B2 nickel monoaluminide by r2SCAN meta-GGA => unit cell volume 23.45 Å³, number of atoms in the cell 2